Calculated properties

1. NaMgPtSn (F-43m): r2SCAN magnetic moment 0.00 μB per formula unit
2. HgI2-type Cl<sub>2</sub>Zn: rev-vdW-DF2 net magnetic moment 0.00 μB per formula unit
3. rhombohedral GaTe (R3m): r²SCAN+rVV10 net magnetic moment 0.00 μB/formula unit
4. orthorhombic Hf<sub>3</sub>O<sub>15</sub>Zr<sub>5</sub> (Fmm2): r2SCAN total magnetic moment 0.00 μB per formula unit
5. orthorhombic CaGaLaMgO<sub>5</sub> (P2<sub>1</sub>2<sub>1</sub>2<sub>1</sub>): HSE06 magnetic moment 0.00 μB/formula unit
6. rhombohedral HHf<sub>2</sub>NbS<sub>6</sub> (R3m): r²SCAN+rVV10 magnetic moment 0.00 μB per formula unit
7. Sc6SiS5 (C2/m): r²SCAN+rVV10 net moment 0.00 μB/formula unit
8. tetragonal MnSiZn (I4/mmm): MGGAC (remark: doubtful; another spin order may be lower) M<sub>tot</sub> 0.79 μB per formula unit
9. Na2BeI4 (P21): r²SCAN+rVV10 net moment per formula unit 0.00 μB
10. monoclinic C<sub>2</sub>F<sub>6</sub>O (C2): optB86b-vdW net magnetic moment 0.00 μB per formula unit
11. Cs2PdS2 (Immm): r²SCAN+rVV10 net magnetic moment 0.00 μB/formula unit
12. hexagonal EuHg<sub>3</sub> (P6<sub>3</sub>/mmc): HSE06 (remark: not the ground state) magnetic moment 7.28 μB per formula unit
13. tetragonal CsHgLiS<sub>2</sub> (I-4m2): r²SCAN+rVV10 magnetic moment per formula unit 0.00 μB
14. monoclinic O<sub>17</sub>V<sub>2</sub>W<sub>4</sub> (P2/m): r2SCAN M<sub>tot</sub> per f.u. 0.00 μB
15. hexagonal LiPSr (P6<sub>3</sub>/mmc): r2SCAN total magnetic moment 0.00 μB/formula unit
16. trigonal LiMg<sub>3</sub>Rh<sub>2</sub> (P-3m1): r2SCAN total spin moment 0.00 μB per formula unit
17. cubic BaPPt (P2<sub>1</sub>3): r2SCAN magnetic moment 0.00 μB/formula unit
18. monoclinic FeGe<sub>2</sub>Sr (P2<sub>1</sub>/m): r2SCAN total spin moment per formula unit 0.00 μB
19. CdIn2O4 (Pnma): LDA magnetic moment 0.00 μB/formula unit
20. cubic CuLiMn<sub>3</sub>O<sub>8</sub>Zn (P2<sub>1</sub>3): r²SCAN+U M<sub>tot</sub> 9.00 μB per formula unit
21. CaSn(BO3)2 (R-3): PBEsol magnetic moment 0.00 μB per formula unit
22. CaEuH4 (P21/m): PBE total spin moment 7.00 μB per formula unit
23. orthorhombic AlCo<sub>2</sub>O<sub>4</sub> (Imma): r²SCAN+U M<sub>tot</sub> 0.00 μB per formula unit
24. FeIrP (Pnma): r2SCAN M<sub>tot</sub> 2.3 μB per formula unit
25. monoclinic Fe<sub>6</sub>PdPt (Cm): r2SCAN (remark: another spin order may be lower) M<sub>tot</sub> per f.u. 18.46 μB
26. rhombohedral Cl<sub>18</sub>KNb<sub>6</sub>RbSr (R3): HSE06 M<sub>tot</sub> per f.u. 0.00 μB
27. monoclinic Co<sub>16</sub>FeMo (C2/m): r2SCAN (remark: another spin order may be lower) net moment 30.36 μB/formula unit
28. monoclinic Al<sub>5</sub>CoCuIrRu<sub>2</sub> (Pm): revTPSS total spin moment per formula unit 0.31 μB
29. Bi16Ge2Si10O47(O2) (P1): HSEsol M<sub>tot</sub> per f.u. 0.00 μB
30. trigonal Cr<sub>2</sub>Te<sub>3</sub> (P-31c): r2SCAN total spin moment 6.0 μB per formula unit
31. BaCaTc2O6 (barium calcium technetium oxide) (No. 140): r2SCAN total spin moment 0.00 μB per formula unit
32. SbAs3S6 (Pc): r²SCAN+rVV10 total magnetic moment 0.00 μB per formula unit